DFT results

r2SCAN run on Nb3MnRu4 [Pmmm] finished: energy above hull = 5 meV/atom, cohesive energy = 6.27 eV/atom, states at Fermi level = 0.47 per eV per atom, unenhanced Sommerfeld coefficient = 8.80 mJ/(mol K²), density = 9.98 g/cm³
r2SCAN run on Mg5Ag6 [Immm] finished: energy above hull = 89 meV/atom, cohesive energy = 2.45 eV/atom, states at Fermi level = 0.33 per eV per atom, unenhanced Sommerfeld coefficient = 8.6 mJ/(mol K²), density = 6.20 g/cm³
r2SCAN run on hexagonal HgCaGe [P63mc, No. 186] finished: energy above hull = 0.0 meV/atom, cohesive energy = 2.69 eV/atom, states at Fermi level = 0.04 per eV per atom, unenhanced Sommerfeld coefficient = 0.24 mJ/(mol K²), density = 7.46 g/cm³, formation energy with spin-orbit coupling = -0.590 eV/atom
r2SCAN run on Sc6Zn5Sn [Cmmm] finished: energy above hull = 33 meV/atom, cohesive energy = 3.35 eV/atom, states at Fermi level = 0.77 per eV per atom, unenhanced Sommerfeld coefficient = 21.8 mJ/(mol K²), density = 5.17 g/cm³, formation energy with spin-orbit coupling = -0.452 eV/atom